DFT results

We ran r2SCAN on Sc2MgC (space group R-3m) and found that its energy above the convex hull is 0.0 meV/atom, its cohesive energy of the solid is 4.80 eV atom⁻¹, its Fermi-level density of states is 0.36 per eV per atom, its band-structure Sommerfeld coefficient γ_band is 3.40 mJ/(mol K²) and its volumetric mass density is 2.72 g/cc.